Formula  Symmetry  Functional  Result
TlYIn2O6  R3  HSE  calculated band gap 2.6 eV
Cs₄O₁₂PbU₃  Im3̄m  r²SCAN  field gradient's asymmetry (U) 0.00